Computed values

formula; symmetry; system; theory; result
Zr5Co4Zn; P4/mmm; -; DFT-r2SCAN; "NN Zr–Co separation 2.78 Å; NN Zr–Zn separation 2.87 Å"
TaMnRh2; P4/mmm; -; WC; "density of states within about 0.4 eV of the Fermi energy 0.826 states/eV per atom; spin polarisation near the Fermi level -21.60 %; max. atomic spin moment ms 2.296 μB"
PbBr3; C2/m; sheared by +2.25% between the [100] and [010] axes; evGW0@PBEsol; calculated Eg^dir 3.637 eV
CsTlZnI4; P21/m; -; r2SCAN+rVV10; average volume per atom 41.3 A^3/atom